When Al32AsP31 in P-43m is calculated with r2SCAN meta-GGA, the unit cell volume is 1320 Å³ and the number of atoms in the cell is 64.

We ran r2SCAN meta-GGA on HfMoN2 in Pnma and found that its conventional cell volume (16 atoms) is 173.0 Å³.

When Hf4Se3S5 in Cm is calculated with PBE+D3(BJ), the unit cell volume is 546.9 Å³ and the number of atoms in the cell is 24.

When ZnNi4Sc5 in P4/mmm is calculated with r2SCAN meta-GGA, the volume of the unit cell is 161.5 Å³, the number of formula units Z is 1 and the volume per atom is 16.15 Å³.

When FeSb2 in Pnnm is calculated with vdW-DF, the unit cell volume is 131.9 Å³ and the number of formula units Z is 2.

When LiC2S2 in C2/m is calculated with MACE-MPA-0 (machine-learned potential) (remark: doubtful: it relaxed to a cell whose proportions differ from the given one's by over 8%), the unit cell volume (Z = 4) is 393.5 Å³.

We ran N12-SX on MgCdSSe in R3m and found that its conventional cell volume (hexagonal axes, 12 atoms) is 307.6 Å³ and its volume per atom is 25.64 Å³.

When GaInAg4La2 in R-3m is calculated with DFT (PBE), the unit cell volume (hexagonal axes, 24 atoms) is 560.7 Å³.

We ran SevenNet-l3i5 (machine-learned potential) on GeSiCSn in R3m and found that its volume of the conventional unit cell (hexagonal axes) is 221.4 Å³, its number of atoms in the cell is 12 and its volume per atom is 18.45 Å³.

When WZrSrO6 in P312 is calculated with HSE06 hybrid DFT, the volume of the conventional unit cell is 132.4 Å³ and the number of atoms in the cell is 9.

We ran r2SCAN+rVV10 on Si6ICl2 in C2/m and found that its cell volume (36 atoms) is 892.8 Å³ and its volume per atom is 24.80 Å³.

When In2TiLa5N2 in I4/mmm is calculated with HSE06 hybrid DFT, the unit cell volume (20 atoms) is 495.1 Å³.

When MgSiO3 post-perovskite in Cmcm is calculated with WC, the unit-cell volume (20 atoms) is 165.1 Å³ and the volume per atom is 8.257 Å³.

We ran r2SCAN+rVV10 on SnPdLi in P4/nmm and found that its unit cell volume (Z = 2) is 114.8 Å³.

We ran r2SCAN meta-GGA on Mo and found that its cell volume is 31.40 Å³, its number of atoms in the cell is 2 and its volume per atom is 15.70 Å³.

We ran r2SCAN meta-GGA on Ir3Y4Ge in Amm2 and found that its cell volume (16 atoms) is 352.5 Å³.

We ran r2SCAN+SOC on Y2Ag3Pt3P2 in Fmm2 and found that its unit cell volume (40 atoms) is 736.8 Å³ and its volume per atom is 18.42 Å³.

When MnCoSi in P63/mmc is calculated with MACE-MPA-0 (machine-learned potential), the conventional cell volume is 68.31 Å³, the number of atoms in the cell is 6 and the volume per atom is 11.39 Å³.

We ran r2SCAN meta-GGA on Ti2CAs in R-3m and found that its unit cell volume (hexagonal axes) is 160.7 Å³, its number of formula units Z is 3 and its volume per atom is 13.40 Å³.

When Zr3Al in Pmm2 is calculated with PET-OMat-S (machine-learned potential), the cell volume V is 85.87 Å³ and the number of formula units Z is 1.

We ran HSE06 hybrid DFT on CdMg3O4 in Cmmm and found that its cell volume is 165.1 Å³ and its number of formula units Z is 2.

When ZnNa2Si2O6 in C2/c is calculated with r2SCAN meta-GGA, the volume of the conventional unit cell (Z = 4) is 578.2 Å³.

We ran PET-OMat-S (machine-learned potential) on Al2SrS4 in I422 and found that its volume of the unit cell (14 atoms) is 336.6 Å³.

We ran r2SCAN meta-GGA on In2PtMg3La3 in P-62m and found that its cell volume (9 atoms) is 243.8 Å³ and its volume per atom is 27.09 Å³.

We ran r2SCAN meta-GGA on RbCs4F5 in C2/m and found that its unit-cell volume is 523.5 Å³ and its number of formula units Z is 2.

When CoCaC2 in Amm2 is calculated with r2SCAN meta-GGA, the cell volume V (Z = 2) is 99.60 Å³ and the volume per atom is 12.45 Å³.

We ran r2SCAN+rVV10 on SnLaCsSe4 in P21 and found that its conventional cell volume (14 atoms) is 474.6 Å³ and its volume per atom is 33.90 Å³.

When Sn2In4Au3 in I-4m2 is calculated with DFT (PBEsol), the volume of the conventional unit cell (Z = 2) is 428.0 Å³ and the volume per atom is 23.78 Å³.

We ran r2SCAN meta-GGA on Y2O2BrCl in P4mm and found that its volume of the conventional unit cell (6 atoms) is 117.1 Å³.

We ran DFT (PBE) on SnTiSr2O6 in C2/m and found that its cell volume is 258.9 Å³ and its number of atoms in the cell is 20.

We ran r2SCAN+D3(BJ)-ATM on ZrHf2N2 in C2/m and found that its volume of the conventional unit cell is 139.8 Å³ and its number of atoms in the cell is 10.

When Cr2GeS4 in P2/m is calculated with r2SCAN+rVV10, the unit cell volume is 127.8 Å³, the number of atoms in the cell is 7 and the volume per atom is 18.26 Å³.